First-principles data

C10H7BrClNO [P-1]
functional: r²SCAN+rVV10
ΔE_hull: 314 meV/atom
cohesive energy: 5.03 eV per atom
calculated density: 1.91 g/cm³

TlBaI3 [R-3]
functional: r²SCAN+rVV10
ΔE_hull: 87 meV/atom
cohesive energy: 3.25 eV per atom
calculated density: 4.79 g/cm³
ΔHf (incl. SOC): -1.414 eV per atom